Simulation summary

| Crystal | Space group | Functional | Unit cell volume (Z = 2) [Å³] | Volume per atom [Å³] |
|---|---|---|---|---|
| K3VO4 | I-42m | r2SCAN | 296.0 | 18.50 |